According to r2SCAN+rVV10, C10H15N3O4 [#7] has an energy above hull of 239 meV/atom, a cohesive energy of 4.59 eV/atom and a density of 1.44 g/cm³.